Calculated properties

Within DFT (r2SCAN), CmCl3 (P63/m) is found to have an electron density of states mass of 27 m_e, an effective density of conduction states at 300 K of 3.5e+21 per cm³, a distance to the next conduction band of its spin of 0.00 eV, a hole mass of 3.8 m_e, a hole density of states mass of 7.9 m_e and an effective density of valence states at 300 K of 5.6e+20 per cm³. Within DFT (r2SCAN), Ac3Mg2TaO9 (P-3m1) is found to have an electron density of states mass of 1.2 m_e, an effective density of conduction states at 300 K of 3.3e+19 per cm³, a distance to the next conduction band of 0.00 eV, a hole mass of 2.3 m_e, a hole density of states mass of 4.3 m_e and an effective density of valence states at 300 K of 2.3e+20 per cm³. Li2USn3Se6 (C2/m) was studied in r²SCAN+rVV10, where its electron density of states mass equals 11 m_e, its effective density of conduction states at 300 K equals 8.8e+20 per cm³, its distance to the next conduction band of its spin equals 0.00 eV, its hole mass equals 0.46 m_e, its hole density of states mass equals 0.45 m_e and its effective density of valence states at 300 K equals 7.7e+18 per cm³. Fe5P6O22 (P21) was studied in r²SCAN+U, where its electron density of states mass equals 18 m_e, its effective density of conduction states at 300 K equals 1.9e+21 per cm³, its distance to the next conduction band of its spin equals 0.00 eV, its distance to the conduction bottom of the other spin equals 0.26 eV, its hole density of states mass equals 16 m_e and its effective density of valence states at 300 K equals 1.6e+21 per cm³. NpTl3Rb2S6 (C2/m) was studied in r²SCAN+rVV10, where its electron density of states mass equals 29 m_e, its effective density of conduction states at 300 K equals 3.9e+21 per cm³, its distance to the next conduction band equals 0.28 eV, its hole mass equals 1.9 m_e, its hole density of states mass equals 3.9 m_e and its effective density of valence states at 300 K equals 1.9e+20 per cm³. Within DFT (r2SCAN), VBiSrO5 (P-1) is found to have an electron density of states mass of 5.6 m_e, an effective density of conduction states at 300 K of 3.3e+20 per cm³, a distance to the next conduction band of 0.18 eV, a hole mass of 2.4 m_e, a hole density of states mass of 3.0 m_e and an effective density of valence states at 300 K of 1.3e+20 per cm³. AgKF3 (Pnma) was studied in DFT (r2SCAN), where its electron density of states mass equals 5.1 m_e, its effective density of conduction states at 300 K equals 2.9e+20 per cm³, its distance to the next conduction band of its spin equals 0.00 eV, its hole mass equals 1.4 m_e, its hole density of states mass equals 2.4 m_e and its effective density of valence states at 300 K equals 9.5e+19 per cm³. Cs2LiCmI6 (Fm-3m) was studied in r²SCAN+rVV10, where its electron density of states mass equals 17 m_e, its effective density of conduction states at 300 K equals 1.8e+21 per cm³, its distance to the next conduction band of its spin equals 0.08 eV, its distance to the conduction bottom of the other spin equals 0.69 eV, its hole mass equals 1.3 m_e and its hole density of states mass equals 4.8 m_e. TiCoLiSe3 (P21/m) was studied in DFT (r2SCAN), where its electron density of states mass equals 2.1 m_e, its effective density of conduction states at 300 K equals 7.8e+19 per cm³, its distance to the next conduction band of its spin equals 0.03 eV, its hole mass equals 1.4 m_e, its hole density of states mass equals 3.1 m_e and its effective density of valence states at 300 K equals 1.3e+20 per cm³. Sr3Ac2UN6 (C2/m) was studied in DFT (r2SCAN), where its electron density of states mass equals 5.9 m_e, its effective density of conduction states at 300 K equals 3.6e+20 per cm³, its distance to the next conduction band equals 0.00 eV, its hole mass equals 1.7 m_e, its hole density of states mass equals 5.8 m_e and its effective density of valence states at 300 K equals 3.5e+20 per cm³. Within r²SCAN+rVV10, LiInPu2Cl8 (P2/m) is found to have an electron density of states mass of 21 m_e, an effective density of conduction states at 300 K of 2.4e+21 per cm³, a distance to the next conduction band of its spin of 0.15 eV, a hole mass of 9.5 m_e, a hole density of states mass of 6.8 m_e and an effective density of valence states at 300 K of 4.5e+20 per cm³. Within DFT (r2SCAN), UK4O5 (P-1) is found to have an electron density of states mass of 22 m_e, an effective density of conduction states at 300 K of 2.7e+21 per cm³, a distance to the next conduction band of 0.09 eV, a hole mass of 10 m_e, a hole density of states mass of 9.0 m_e and an effective density of valence states at 300 K of 6.7e+20 per cm³. C14H13N5O5 (P-1) was studied in r²SCAN+rVV10, where its electron density of states mass equals 8.4 m_e, its effective density of conduction states at 300 K equals 6.1e+20 per cm³, its distance to the next conduction band equals 0.00 eV, its hole mass equals 3.0 m_e, its hole density of states mass equals 5.0 m_e and its effective density of valence states at 300 K equals 2.8e+20 per cm³. CuMg2InSe4 (Cm) was studied in r²SCAN+rVV10, where its electron density of states mass equals 0.12 m_e, its effective density of conduction states at 300 K equals 1e+18 per cm³, its distance to the next conduction band equals 1.90 eV, its hole mass equals 0.88 m_e, its hole density of states mass equals 2.7 m_e and its effective density of valence states at 300 K equals 1.1e+20 per cm³. Within DFT (r2SCAN), BaSrP2O7 (Pnma) is found to have an electron density of states mass of 0.54 m_e, an effective density of conduction states at 300 K of 1e+19 per cm³, a distance to the next conduction band of 0.64 eV, a hole mass of 4.9 m_e, a hole density of states mass of 6.7 m_e and an effective density of valence states at 300 K of 4.4e+20 per cm³. NiSrC2 (Amm2) was studied in DFT (r2SCAN), where its electron density of states mass equals 2.0 m_e, its effective density of conduction states at 300 K equals 7.3e+19 per cm³, its distance to the next conduction band equals 2.86 eV, its hole mass equals 1.5 m_e, its hole density of states mass equals 2.9 m_e and its effective density of valence states at 300 K equals 1.3e+20 per cm³. Rb3VO8C (Cm) was studied in DFT (r2SCAN), where its electron density of states mass equals 8.8 m_e, its effective density of conduction states at 300 K equals 6.5e+20 per cm³, its distance to the next conduction band equals 0.25 eV, its hole mass equals 33 m_e, its hole density of states mass equals 19 m_e and its effective density of valence states at 300 K equals 2.1e+21 per cm³. RbBaCuCl4 (P21/m) was studied in r²SCAN+rVV10, where its electron density of states mass equals 0.46 m_e, its effective density of conduction states at 300 K equals 7.8e+18 per cm³, its distance to the next conduction band equals 0.78 eV, its hole mass equals 5.2 m_e, its hole density of states mass equals 8.3 m_e and its effective density of valence states at 300 K equals 6e+20 per cm³. Sr2MgSb2 (Cmc21) was studied in r²SCAN+rVV10, where its electron density of states mass equals 0.43 m_e, its effective density of conduction states at 300 K equals 7e+18 per cm³, its distance to the next conduction band equals 0.96 eV, its hole mass equals 0.70 m_e, its hole density of states mass equals 1.2 m_e and its effective density of valence states at 300 K equals 3.2e+19 per cm³. Within DFT (r2SCAN), Sr2AgBiO6 (P21/c) is found to have an electron density of states mass of 6.4 m_e, an effective density of conduction states at 300 K of 4.1e+20 per cm³, a distance to the next conduction band of 0.00 eV, a hole mass of 4.9 m_e, a hole density of states mass of 7.5 m_e and an effective density of valence states at 300 K of 5.2e+20 per cm³. FeMg2SbO6 (R3) was studied in r²SCAN+U, where its electron density of states mass equals 5.9 m_e, its effective density of conduction states at 300 K equals 3.6e+20 per cm³, its distance to the next conduction band of its spin equals 0.09 eV, its hole mass equals 5.6 m_e, its hole density of states mass equals 7.6 m_e and its effective density of valence states at 300 K equals 5.2e+20 per cm³. Within DFT (r2SCAN), W2Ba6ON6 (R-3) is found to have an electron density of states mass of 3.3 m_e, an effective density of conduction states at 300 K of 1.5e+20 per cm³, a distance to the next conduction band of 0.86 eV, a hole mass of 1.8 m_e, a hole density of states mass of 2.2 m_e and an effective density of valence states at 300 K of 8e+19 per cm³. Within r²SCAN+rVV10, C8H12Cu2O8P2 (P21/c) is found to have an electron density of states mass of 7.7 m_e, an effective density of conduction states at 300 K of 5.4e+20 per cm³, a distance to the next conduction band of its spin of 0.02 eV, a distance to the conduction bottom of the other spin of 0.10 eV, a hole mass of 4.5 m_e and a hole density of states mass of 2.7 m_e. C22H36F8I2N2O2 (P-1) was studied in r²SCAN+rVV10, where its electron density of states mass equals 13 m_e, its effective density of conduction states at 300 K equals 1.2e+21 per cm³, its distance to the next conduction band of its spin equals 0.79 eV, its hole density of states mass equals 16 m_e, its effective density of valence states at 300 K equals 1.6e+21 per cm³ and its distance to the next valence band of its spin equals 1.23 eV. Zn2AsI (I-42d) was studied in r²SCAN+rVV10, where its electron density of states mass equals 0.14 m_e, its effective density of conduction states at 300 K equals 1.3e+18 per cm³, its distance to the next conduction band equals 0.70 eV, its hole mass equals 0.58 m_e, its hole density of states mass equals 2.0 m_e and its effective density of valence states at 300 K equals 7.1e+19 per cm³. NbRb3Te3Se (R3m) was studied in r²SCAN+rVV10, where its electron density of states mass equals 1.8 m_e, its effective density of conduction states at 300 K equals 6.2e+19 per cm³, its distance to the next conduction band equals 0.00 eV, its hole mass equals 0.94 m_e, its hole density of states mass equals 0.99 m_e and its effective density of valence states at 300 K equals 2.5e+19 per cm³. rhombohedral CoZrF6 (R-3) was studied in r²SCAN+U, where its electron density of states mass equals 15 m_e, its effective density of conduction states at 300 K equals 1.5e+21 per cm³, its distance to the next conduction band of its spin equals 0.78 eV, its hole mass equals 48 m_e, its hole density of states mass equals 29 m_e and its effective density of valence states at 300 K equals 4e+21 per cm³. U2LaO6 (P21) was studied in r²SCAN+U, where its electron density of states mass equals 6.9 m_e, its effective density of conduction states at 300 K equals 4.5e+20 per cm³, its distance to the next conduction band of its spin equals 0.01 eV, its distance to the conduction bottom of the other spin equals 0.56 eV, its hole mass equals 9.4 m_e and its hole density of states mass equals 5.4 m_e. NpU2K3O9 (P-3m1) was studied in DFT (r2SCAN), where its electron density of states mass equals 11 m_e, its effective density of conduction states at 300 K equals 8.6e+20 per cm³, its distance to the next conduction band of its spin equals 0.11 eV, its hole density of states mass equals 33 m_e, its effective density of valence states at 300 K equals 4.7e+21 per cm³ and its distance to the next valence band of its spin equals 0.00 eV. Within r²SCAN+rVV10, Pm2CeCs3S6 (C2/m) is found to have an electron density of states mass of 0.91 m_e, an effective density of conduction states at 300 K of 2.2e+19 per cm³, a distance to the next conduction band of its spin of 0.32 eV, a distance to the conduction bottom of the other spin of 0.04 eV, a hole density of states mass of 19 m_e and an effective density of valence states at 300 K of 2e+21 per cm³. Within DFT (r2SCAN), Rb3TeO3F3 (R3) is found to have an electron density of states mass of 0.69 m_e, an effective density of conduction states at 300 K of 1.5e+19 per cm³, a distance to the next conduction band of 3.02 eV, a hole mass of 45 m_e, a hole density of states mass of 24 m_e and an effective density of valence states at 300 K of 2.9e+21 per cm³. PaCu2Cs2Se4 (C2/m) was studied in r²SCAN+rVV10, where its electron density of states mass equals 1.7 m_e, its effective density of conduction states at 300 K equals 5.4e+19 per cm³, its distance to the next conduction band of its spin equals 0.26 eV, its hole density of states mass equals 21 m_e, its effective density of valence states at 300 K equals 2.3e+21 per cm³ and its distance to the next valence band of its spin equals 0.56 eV.